At the HSE06 hybrid DFT level, ScW5 (C2/m, No. 12) shows a cell volume V of 197.0 Å³, a number of atoms in the cell of 12 and a volume per atom of 16.41 Å³.

According to PET-OMat-S (machine-learned potential), Co3Zn (R-3m) has a unit cell volume (hexagonal axes) of 138.5 Å³ and a number of atoms in the cell of 12.

According to r2SCAN+D4, C11H24Cl6Ga2Te2 (P-1, No. 2) has a unit cell volume of 1178 Å³ and a number of atoms in the cell of 90.

At the r2SCAN meta-GGA level, WC-type tantalum carbide shows a conventional cell volume (Z = 1) of 23.00 Å³.

At the r2SCAN+U+rVV10 level, NiSc4O8 (Cmmm, No. 65) shows a unit cell volume of 258.4 Å³ and a number of formula units Z of 2.

According to r2SCAN meta-GGA, cesium hexafluoroaluminate (Cs3AlF6) (R-3, No. 148) has a volume of the conventional unit cell (hexagonal axes, Z = 3) of 596.4 Å³.

According to BEEF-vdW, SrHfIrAl (F-43m, No. 216) has a unit-cell volume (Z = 4) of 313.7 Å³ and a volume per atom of 19.61 Å³.

According to DFT (PBEsol), Al5InN6 (P31m) has a volume of the conventional unit cell of 134.1 Å³ and a number of atoms in the cell of 12.

At the r2SCAN+rVV10 level, Ba4Ti3O10 (Fmm2) shows a conventional cell volume of 937.7 Å³, a number of formula units Z of 4 and a volume per atom of 13.79 Å³.

At the rVV10 level, Sb4S2TeSe3 (Pm, No. 6) shows a conventional cell volume of 281.6 Å³, a number of formula units Z of 1 and a volume per atom of 28.16 Å³.

At the SevenNet-l3i5 (machine-learned potential) level, K3B2Ta2NbO12 (Amm2, No. 38) shows a unit-cell volume (40 atoms) of 543.2 Å³ and a volume per atom of 13.58 Å³.

At the r2SCAN+rVV10 level, C8H7NO2 (P2_1, No. 4) shows a cell volume (36 atoms) of 327.2 Å³ and a volume per atom of 9.090 Å³.